Q: What does r2SCAN meta-GGA give for tetragonal Mn$_{14}$FeCo (space group P4/mmm, tetragonal) (remark: metallic, and in good metals electrons carry most of the heat)?
A: The B/G ratio is 1.25, the longitudinal sound velocity v$_{L}$ is 4.72 km/s, the transverse sound velocity is 2.93 km/s, the average sound velocity is 3.23 km/s, the Debye temperature θ$_{D}$ is 402 K and the minimum lattice thermal conductivity κ$_{min}$ is 1.0 W/mK.

Task: estimate the r2SCAN meta-GGA result for tetragonal YAg$_{5}$Cl$_{8}$ (space group I-4, tetragonal).
Answer: electron effective mass m* 0.34 m₀

Q: What does PBE0 give for Al on Hf's site next to In on Hf's site in monoclinic HfO2 (space group P21/c) (remark: the host may rearrange around Al_Hf–In_Hf(0))?
A: The binding energy E$_{b}$ ($\mathrm{Al_{Hf}}^{0}$ + $\mathrm{In_{Hf}}^{0}$ → ($\mathrm{Al_{Hf}}$–$\mathrm{In_{Hf}}$)$^{0}$, energy released on pairing) is 1.75 eV.

Task: estimate the HSE06+BSE result for rhombohedral SrLa$_{2}$SnO$_{6}$ (space group R3, rhombohedral) (fixed CaLa$_{2}$SnO$_{6}$ cell) (remark: doubtful).
Answer: binding energy of the lowest Q = 0 exciton 0.523 eV, lowest optically allowed excitonic transition energy 5.471 eV and BSE refractive index at 589 nm 2.079